First-principles data

formula; space group; system; functional; result
Mn2FeCo2IrAl2; No. 115; -; r2SCAN; "mean Bader basin volume (Mn) 10.5 Å³; mean Bader basin volume (Fe) 16.0 Å³; mean Bader basin volume (Co) 14.0 Å³; mean Bader basin volume (Ir) 23.0 Å³; mean Bader basin volume (Al) 5.7 Å³"
Cs2TlTiBr6; No. 2; -; r2SCAN+U+rVV10; mean electron effective mass 3.50 m_e
Mn3Fe2SiC; No. 63; -; r2SCAN; calculated band gap 0.00 eV
Sc4Sn2N; No. 139; -; r2SCAN; bulk modulus 89 GPa
CdI2 on WSi2N4; -; -; r2SCAN+rVV10 with HSE06 band edges; electron barrier from the lower sheet into the upper -0.584 eV
B2 CoGa; No. 221; +2% biaxial strain in the (111) plane; HSE06; calculated band gap 0.00 eV
Sc3MnPd12; P4/mmm; -; r2SCAN; volume 15.5 Å³/atom
MgSi(P1−xAsx)2 (x = 0.8835); No. 122; random substitutional alloy; r2SCAN; "mixing energy 1.8 meV/atom; interaction parameter 0.035 eV per shared site; density 3.45 g/cm³; volume above Vegard's law 0.0 %"